Computed values

The neutral silicon vacancy (V<sub>Si</sub>) (site 6 of 8) in GeSi<sub>4</sub>C<sub>2</sub> [No. 8] (supercell of 42 atoms) was studied in PBEsol, where its density of electronic states g(E) within roughly 0.4 eV on either side of the Fermi level equals 0.201 states/eV per atom.